[r2SCAN] LaMgInSn (space group No. 47): energy of formation = -0.6 eV per atom